Calculated properties

At the HSE06 level, NaY(SO4)2 (space group P21/m) shows a calculated smallest direct gap of 7.55 eV and a calculated Eg (with SOC) of 7.40 eV.
According to r²SCAN+U, Ra2MnZrO6 (space group Fm-3m) has a calculated smallest direct gap of 2.09 eV and a calculated Eg (with SOC) of 1.94 eV.
According to HSE06, TmBr2F (space group Immm) (remark: 4f levels left out) has a calculated smallest direct gap of 5.04 eV.
At the HSE06 level, SrZrO3 (space group Cmcm) shows a calculated smallest direct gap of 5.10 eV and a calculated Eg (with SOC) of 5.08 eV.